r2SCAN shifted to the HSE06 gap gives SrEuSi2N4 (I-4) a refractive index n (λ → ∞) of 2.16, an optical dielectric constant of 4.66, a RI at 589 nm of 2.23, a long-wavelength birefringence of 0.065, a birefringence at 589 nm of 0.078 and a V-number of 17.

r2SCAN+rVV10 shifted to the HSE06 gap predicts that BaCdAsI (R-3m) has a refractive index n (λ → ∞) of 2.66, an optical dielectric constant of 7.08, a RI at 589 nm of 2.98, a long-wavelength birefringence of 0.175, a birefringence at 589 nm of 0.169 and a direct absorption onset at α = 1 μm⁻¹ of 1.75 eV.

r2SCAN shifted to the HSE06 gap predicts that Li2AgAsS4 (I-42m) has a refractive index n (λ → ∞) of 2.29, an optical dielectric constant of 5.25, a RI at 589 nm of 2.45, a long-wavelength birefringence of 0.081, a birefringence at 589 nm of 0.110 and a direct absorption onset at α = 1 μm⁻¹ of 2.96 eV.

r2SCAN+rVV10 shifted to the HSE06 gap predicts that rhombohedral CoC34O4 (R-3m) has a refractive index n (λ → ∞) of 2.38, an optical dielectric constant of 5.67, a RI at 589 nm of 2.74, a long-wavelength birefringence of 0.027, a birefringence at 589 nm of 0.044 and a direct absorption onset at α = 1 μm⁻¹ of 1.92 eV.